Computed values

We ran r2SCAN+rVV10 on LiBaScCl6 (space group P-31c, #163) and found that its Li-site Vzz is -0.007 ×10²¹ V/m², its EFG asymmetry (Li) is 0.00, its Li NQCC (absolute value) is 0.0067 MHz, its highest pure quadrupole resonance frequency of lithium is 0.0033 MHz, its Ba-site Vzz is -2.73 ×10²¹ V/m² and its EFG asymmetry (Ba) is 0.00.
When LaPt6B2 (space group P6/mmm) is calculated with r2SCAN, the La-site Vzz is 16.7 ×10²¹ V/m², the EFG asymmetry (La) is 0.00, the La NQCC (absolute value) is 83.1 MHz, the highest pure quadrupole resonance frequency of lanthanum is 17.8 MHz and the EFG asymmetry (B) is 0.00.
We ran r2SCAN on Cu6SnSi (space group Pmm2, #25) and found that its Sn-site Vzz is 2.40 ×10²¹ V/m², its EFG asymmetry (Sn) is 0.02, its Si-site Vzz is 1.41 ×10²¹ V/m² and its EFG asymmetry (Si) is 0.84.
We ran r2SCAN+rVV10 on Cs2Hg3Ti2S8 (space group P-1, #2) and found that its Cs-site Vzz is -3.93 ×10²¹ V/m², its EFG asymmetry (Cs) is 0.26, its Cs NQCC (absolute value) is 0.326 MHz, its highest pure quadrupole resonance frequency of cesium is 0.069 MHz, its Ti-site Vzz is 1.26 ×10²¹ V/m² and its EFG asymmetry (Ti) is 0.75.
We ran r2SCAN on perovskite CaTcO3 and found that its Ca-site Vzz is -2.14 ×10²¹ V/m², its EFG asymmetry (Ca) is 0.05, its Ca NQCC (absolute value) is 2.11 MHz, its highest pure quadrupole resonance frequency of calcium is 0.452 MHz, its Tc-site Vzz is -0.85 ×10²¹ V/m² and its EFG asymmetry (Tc) is 0.66.
When TlCuNpBr6 (space group P-31c, #163) is calculated with r2SCAN+U+rVV10, the Br-site Vzz is -11.5 ×10²¹ V/m², the EFG asymmetry (Br) is 0.41, the Br NQCC (absolute value) is 86.1 MHz and the highest pure quadrupole resonance frequency of bromine is 44.3 MHz.
We ran r2SCAN+rVV10 on Tl4AtCl3 (space group Cmmm) and found that its At-site Vzz is 4.72 ×10²¹ V/m² and its EFG asymmetry (At) is 0.80.
When La2Ir4As3P (space group P-4m2, #115) is calculated with r2SCAN, the La-site Vzz is -1.96 ×10²¹ V/m², the EFG asymmetry (La) is 0.00, the La NQCC (absolute value) is 9.77 MHz, the highest pure quadrupole resonance frequency of lanthanum is 2.09 MHz, the P-site Vzz is -2.07 ×10²¹ V/m² and the EFG asymmetry (P) is 0.00.
We ran r2SCAN on Sr2CaWN4 (space group Pmn21, #31) and found that its Sr-site Vzz is -4.95 ×10²¹ V/m², its EFG asymmetry (Sr) is 0.20, its Sr NQCC (absolute value) is 36.5 MHz, its highest pure quadrupole resonance frequency of strontium is 6.07 MHz, its Ca-site Vzz is 1.68 ×10²¹ V/m² and its EFG asymmetry (Ca) is 0.12.
We ran r2SCAN+rVV10 on C11H14ClNOS (space group P21) and found that its Cl-site Vzz is 34.6 ×10²¹ V/m², its EFG asymmetry (Cl) is 0.14, its Cl NQCC (absolute value) is 68.4 MHz and its highest pure quadrupole resonance frequency of chlorine is 34.3 MHz.
When C18H18O4S2 (space group C2, #5) is calculated with r2SCAN+rVV10, the S-site Vzz is -21.7 ×10²¹ V/m², the EFG asymmetry (S) is 0.84, the S NQCC (absolute value) is 36.5 MHz and the highest pure quadrupole resonance frequency of sulfur is 20.3 MHz.
When C6H10Cl2Cu2N2O2 (space group C2/c, #15) is calculated with r2SCAN+rVV10, the Cl-site Vzz is -8.50 ×10²¹ V/m², the EFG asymmetry (Cl) is 0.35, the Cl NQCC (absolute value) is 16.8 MHz and the highest pure quadrupole resonance frequency of chlorine is 8.56 MHz.